According to r2SCAN + SOC, MgHfPt2Sb2 [I-42d] (remark: The undoped crystal's own electrons and holes change the coefficient by 10 μV/K or more up to 10¹⁹ per cm³ at 300 K, up to 10¹⁹ at 600 K and up to 10²⁰ at 900 K, and the second set's often at heavier doping and lower temperature too. Those values hang on the gap, and on giving electrons and holes the same relaxation time. HSE06 gives these bands a gap of 0.07 eV) has a undoped conductivity over relaxation time (a, 300 K) of 0.22 ×10¹⁸ per Ω m s, a undoped conductivity over relaxation time (a, 600 K) of 0.92 ×10¹⁸ per Ω m s, a undoped conductivity over relaxation time (a, 900 K) of 2.1 ×10¹⁸ per Ω m s, a undoped conductivity over relaxation time (c, 300 K) of 0.55 ×10¹⁸ per Ω m s, a undoped conductivity over relaxation time (c, 600 K) of 1.6 ×10¹⁸ per Ω m s and a undoped conductivity over relaxation time (c, 900 K) of 2.9 ×10¹⁸ per Ω m s.
According to MACE-MPA-0 (machine-learned potential), Ti6Al2O [P-3m1] has a volume of 15.1 Å³/atom.
According to r2SCAN, Cu2PdAsSe4 [I-4] has a permittivity at 633 nm (ε1) of 4.7 and a permittivity at 633 nm (ε2) of 7.2.
According to r2SCAN, Y6BiS4 [Cmcm] has a mean Bader charge (Y) of 1.55 e, a mean Bader charge (Bi) of -2.05 e and a mean Bader charge (S) of -1.76 e.
According to r2SCAN+U, a MgMo2O4(100) slab [Fd-3m] (remark: may be polar) has a surface energy of 1.89 J/m2.
At the r2SCAN+U level, NaInPu2Cl8 [P2/m] shows a magnetic moment of 0.00 μB/atom.
At the GAM level, CsCl-type YAl shows a density of states within about 0.2 eV of the Fermi level of 0.328 states/eV per atom and a mean Fermi velocity of 5.892 10⁵ m/s.
At the r2SCAN+rVV10 level, Ag3Ga2P3 [Pm] shows a formation energy of -0.20 eV/atom.
At the HSE06 level, interstitial Co in Dy2O3 [Ia-3] (remark: 4f levels left out) shows a transition level above valence band (0/-1) of 4.98 eV and a transition level below conduction band (0/-1) of 0.50 eV.
At the CCSD(T) embedded in RPA+ level, Y migration by the vacancy mechanism in Y2O3 (bixbyite, charge -3) (remark: not checked against measurements) shows a migration barrier (one hop, over the shortest distance, 3.52 Å) of 3.16 eV.
At the r2SCAN level, ErCoIn5 [P4/mmm] shows a states at the Fermi level per eV per atom of its element (Er 5d) of 0.36, a states at the Fermi level per eV per atom of its element (Co 3d) of 0.69, a states at the Fermi level per eV per atom of its element (In 5s) of 0.035 and a states at the Fermi level per eV per atom of its element (In 5p) of 0.18.
At the r2SCAN level, Ag5SbO5 [C2/m] shows a formation energy of -0.56 eV/atom.
At the r2SCAN+rVV10 level, Pt2SnS6 [C2/m] (T/K = 300) shows a lattice thermal conductivity (a) of 3.5 W/(m K), a lattice thermal conductivity (b) of 58 W/(m K) and a lattice thermal conductivity (c) of 29 W/(m K).
At the r2SCAN shifted to the HSE06 gap level, Y6ReO12 [R-3] shows a calculated onset above band gap of 0.13 eV, an onset of direct absorption at 10 per μm of 4.09 eV, a direct absorption at 589 nm of 0.00 per μm and an efficiency of an ideal solar cell 0.5 μm thick by direct absorption of 7.2 %.
At the r2SCAN+rVV10 level, AgCuHgSnSe4 [I-4] shows a states at the Fermi level per eV per atom of its element (Ag 4d) of 0.004, a states at the Fermi level per eV per atom of its element (Cu 3d) of 0.012, a states at the Fermi level per eV per atom of its element (Hg 5d) of 0.001, a states at the Fermi level per eV per atom of its element (Sn 5s) of 0.00, a states at the Fermi level per eV per atom of its element (Sn 5p) of 0.00 and a states at the Fermi level per eV per atom of its element (Se 4p) of 0.008.
At the PET-MAD-S 1.6 (machine-learned potential) level, CaPdAuAg [I-4m2] shows a lowest optical phonon at the zone centre (negative if imaginary) of 90.38 cm⁻¹.
At the HSE06 level, Nb4CuAl [I422] shows a bulk modulus of 178 GPa.
At the r2SCAN+rVV10 level, K3Sc2InTe6 [C2/m] shows a calculated band gap of 0.71 eV.
At the r2SCAN level, the 99Ru Mössbauer spectrum of La2Ru3Ge5 [Ibam] shows a mean isomer shift against Ru metal of -0.45 mm/s.
According to HSE06 + SOC, In0.75Ga0.25As0.625P0.375/In0.875Ga0.125As0.3125P0.6875 on InP(001) has an electron barrier from the first layer into the second of 0.104 eV, a hole barrier from the first layer into the second of 0.141 eV, a calculated first layer's gap of 0.820 eV and a calculated second layer's gap of 1.06 eV.
According to r2SCAN, ordered Hf0.5Ti0.5Zn [P4/mmm] has an absorption of a small sphere in water (400 to 700 nm) of 15 μm²/μm³ and an absorption of a small sphere in water (700 to 1350 nm) of 4.0 μm²/μm³.
According to r2SCAN+rVV10, C5H4NBr3 [C2/m] has an electron effective mass of 9.50 m_e.
At the r2SCAN+U level, CuFeAtO6 [P42nm] shows a volume of 11.4 Å³/atom.
According to HSE06+D3(BJ), CaFCl [R-3m] has a highest zone-centre vibration of the computed cell of 356.5 cm⁻¹.